| Compound | Theory | Result |
|---|---|---|
| Gd₂Ti₂O₇(100)/cubic BN(100) interface | r2SCAN+rVV10 | work of separation 2.69 J/m²; shortest distance across 1.38 Å |
| InN(101̄0)/BaMg₂As₂(101̄1) interface | r2SCAN+rVV10 | work of separation 1.23 J/m²; shortest distance across 2.00 Å; interface dipole 1.33 eV |